r2SCAN + SOC gives conduction electrons in Nb$_{2}$BaO$_{6}$ (C222$_{1}$, #20) a (S²σ/τ)_max at T = 300 K of 24 ×10¹⁰ W/(m K² s), a (S²σ/τ)_max at T = 600 K of 35 ×10¹⁰ W/(m K² s) and a (S²σ/τ)_max at T = 900 K of 42 ×10¹⁰ W/(m K² s).
DFT (r2SCAN) gives Zn$_{3}$PtY$_{4}$ (P4/mmm, #123) an average Bader volume per Y atom of 16.7 Å^3, an average Bader volume per Pt atom of 30.0 Å^3 and an average Bader volume per Zn atom of 26.9 Å^3.